| formula | symmetry | method | calculated band gap of the monolayer [eV] |
|---|---|---|---|
| VP2S6 | P1 | hybrid DFT (HSE06) | 1.47 |
| Cl$_6$Li$_2$U | P$\bar{3}$1c, No. 163 | hybrid DFT (HSE06) | 3.23 |
| NSTa | R$\bar{3}$m, No. 166 | hybrid DFT (HSE06) | 1.56 |
| B$_2$H$_{14}$N$_2$Ra | Pnc2, No. 30 | hybrid DFT (HSE06) | 6.66 |